Calculated properties

At the r2SCAN level, Ti2Sn (P6_3/mmc) shows a shear modulus of 67 GPa and a Young's modulus E of 169 GPa.

According to r2SCAN, Tm3Ru2Ge3 (Cmcm) has a shear modulus of 64.9 GPa, a Young's modulus E of 164 GPa, a Poisson's ratio ν of 0.27, a D_calc of 9.99 g/cm^3, a K of 117 GPa and a universal anisotropy factor AU of 0.14.

At the r2SCAN level, Mn2FePt9 (P4/mmm) shows a shear modulus of 93.0 GPa, a Young's modulus E of 246 GPa, a Poisson's ratio ν of 0.33, a D_calc of 17.9 g/cm^3, a K of 235 GPa and a universal anisotropy factor AU of 0.42.

According to r2SCAN, Zr3IrPdAuZn3 (P-6) has a shear modulus of 52.1 GPa, a Young's modulus E of 140 GPa, a Poisson's ratio ν of 0.34, a D_calc of 10.2 g/cm^3, a K of 142 GPa and a universal anisotropy factor AU of 0.38.

According to r2SCAN, Sr3Ge2O7 (I4/mmm) has a shear modulus of 95.7 GPa, a Young's modulus E of 237 GPa, a Poisson's ratio ν of 0.24, a D_calc of 5.93 g/cm^3, a K of 152 GPa and a universal anisotropy factor AU of 0.11.

According to r²SCAN+rVV10, Ta2S (P4/nmm) has a shear modulus of 71.2 GPa, a Young's modulus E of 174 GPa, a Poisson's ratio ν of 0.22, a D_calc of 12.9 g/cm^3, a K of 81.0 GPa and a universal anisotropy factor AU of 1.8.

According to r2SCAN, MoCr3N (Pm-3m) has a shear modulus of 121 GPa, a Young's modulus E of 296 GPa, a Poisson's ratio ν of 0.22, a D_calc of 7.61 g/cm^3, a K of 177 GPa and a universal anisotropy factor AU of 0.01.

According to r2SCAN, Ca3Cu6Si2 (Im-3m) has a shear modulus of 46.1 GPa, a Young's modulus E of 116 GPa, a Poisson's ratio ν of 0.26, a D_calc of 5.08 g/cm^3, a K of 81.1 GPa and a universal anisotropy factor AU of 0.04.

According to r2SCAN, ZrMnFe (P3m1) has a shear modulus of 72 GPa and a Young's modulus E of 171 GPa.

At the r2SCAN level, KSbB2O6 (Cc) shows a shear modulus of 34.1 GPa, a Young's modulus E of 86.6 GPa, a Poisson's ratio ν of 0.27, a D_calc of 3.75 g/cm^3, a K of 55.0 GPa and a universal anisotropy factor AU of 12.

According to r²SCAN+rVV10, BiRh3S6 (P-31c) has a shear modulus of 37 GPa and a Young's modulus E of 96 GPa.

According to r2SCAN, TiTaC2 (R-3m) has a shear modulus of 223 GPa and a Young's modulus E of 536 GPa.